Simulation summary

According to r²SCAN+D3(BJ)-ATM, ZnIn5Ga4 in C2/m has a volume of the conventional unit cell of 436.2 Å³ and a number of atoms in the cell of 20. At the optB88-vdW level, tetragonal Ta4Al in I4/m, tetragonal shows a unit cell volume of 179.4 Å³ and a number of formula units Z of 2. At the SOGGA level, Cu5AgP in P4/mmm shows a cell volume of 89.62 Å³ and a number of formula units Z of 1. According to PET-OMAD-S (machine-learned potential), trigonal GaAl5Sb6 in P3m1, trigonal has a unit cell volume of 348.5 Å³ and a number of formula units Z of 1. According to GGA-PBEsol, Hf2Ti2C3 in I4/mmm has a unit-cell volume (Z = 2) of 177.9 Å³. According to r2SCAN meta-GGA, monoclinic InGaAlP3 in Cm, monoclinic has a unit cell volume (12 atoms) of 263.9 Å³. At the rigid-ion Morse (force field) level, MgZn2O3 in Cc shows a volume of the unit cell (24 atoms) of 282.6 Å³ and a volume per atom of 11.77 Å³. At the GGA-PBE level, orthorhombic DyMn6In6 in Immm, orthorhombic shows a unit cell volume (26 atoms) of 486.2 Å³. According to r2SCAN meta-GGA, orthorhombic In4GaP4Sb in Imm2, orthorhombic has a unit cell volume of 525.3 Å³ and a number of atoms in the cell of 20. At the r²SCAN+rVV10 level, Zr6P2O in C2/m shows a unit cell volume (18 atoms) of 317.5 Å³. According to HSE06 hybrid DFT, NiGe in P213 has a volume of the unit cell of 101.6 Å³, a number of formula units Z of 4 and a volume per atom of 12.70 Å³. According to DFT-LDA, alpha-Sn in Fd-3m, cubic has a cell volume of 269.3 Å³, a number of atoms in the cell of 8 and a volume per atom of 33.66 Å³. According to GGA-PBEsol, monoclinic Al2B2NAs3 in Cm, monoclinic has a unit-cell volume (Z = 2) of 247.1 Å³. According to GGA-PBE, monoclinic HfO2 has a unit cell volume of 140.0 Å³, a number of formula units Z of 4 and a volume per atom of 11.67 Å³. At the r²SCAN+D3(BJ) level, rhombohedral CB4Cl6O in R3m, rhombohedral shows a unit cell volume (hexagonal axes) of 758.6 Å³ and a number of atoms in the cell of 36. At the optB88-vdW level, cubic Au in Fm-3m, cubic shows a unit cell volume (4 atoms) of 71.80 Å³.